Calculated properties

- monoclinic LiVSe3 [#8]: optB88-vdW volume of the conventional unit cell 251.6 Å³, number of atoms in the cell 10
- trigonal Hf4SSe7 [#156]: rev-vdW-DF2 conventional cell volume 297.2 Å³, number of formula units Z 1
- Hg2ZnS3 [Cmc21]: DFT-r2SCAN unit cell volume 566.9 Å³, number of atoms in the cell 24
- tetragonal CdZn5P4 [#111]: PET-OMat-S (machine-learned potential) cell volume V 197.1 Å³, number of atoms in the cell 10
- trigonal Ga2NAs [#156]: DFT-PBEsol volume of the unit cell (Z = 1) 66.53 Å³
- rhombohedral Rb2RuOs3O12 [#166]: DFT-r2SCAN conventional cell volume (hexagonal axes, 54 atoms) 774.4 Å³
- rhombohedral CsLaTl2I6 [#146]: revM06 (remark: doubtful: it relaxed to a cell whose proportions differ from the given one's by over 8%) volume of the unit cell (hexagonal axes, 30 atoms) 1556 Å³
- corundum-type In2O3: DFT-HSE06 cell volume V (hexagonal axes) 380.4 Å³, number of atoms in the cell 30
- cubic Fe9Se8 [#225]: SevenNet-l3i5 (machine-learned potential) unit cell volume 1248 Å³, number of formula units Z 4
- BaRhO6Cl [P312]: LAK unit cell volume 125.2 Å³, number of formula units Z 1
- Ge5Si2 [R3m]: DFT-r2SCAN cell volume V (hexagonal axes, 42 atoms) 921.7 Å³
- cubic Pb2V2O7 [#227]: DFT-PBE conventional cell volume 1109 Å³, number of formula units Z 8, volume per atom 12.61 Å³
- monoclinic Be2AlTe2Cl3 [#5]: r2SCAN+rVV10 conventional cell volume (Z = 2) 402.1 Å³
- monoclinic MnRuBiP3 [#6]: DFT-r2SCAN unit cell volume (6 atoms) 97.05 Å³
- orthorhombic CsZnAs [#63]: r2SCAN+rVV10 volume of the conventional unit cell 430.4 Å³, number of formula units Z 4
- orthorhombic FeSe [#67]: DFT (LDA) unit cell volume 141.1 Å³, number of atoms in the cell 8